Computed values

At the r2SCAN level, the crystalline Ta3Ru/amorphous HfO2 interface, interfacial oxygen 7 nm⁻² (remark: a learned potential made the glass; this method failed its lab check) shows an effective workfunction Φ_eff of 4.007 eV. According to PET-OMat-S (machine-learned potential), ThTlInF6 (space group P-6) (-1.5% (0001) biaxial strain) has a strain energy Es of 2.233 meV/atom and a half-trace of the in-plane stress tensor (compression negative) of -1.360 GPa. At the r2SCAN level, ZrRhAu (space group P63/mmc) shows a volume per atom of 17.4 Å³ per atom. At the r2SCAN+rVV10 level, C12H8CuN2O4 (space group C2/c) shows an electric field gradient Vzz at Cu of 6.26 ×10²¹ V/m², an electric field gradient asymmetry η at the copper nucleus of 0.70, a magnitude of the Cu quadrupole coupling constant of 33.3 MHz and a Cu NQR frequency ν_NQR (highest line) of 18.0 MHz.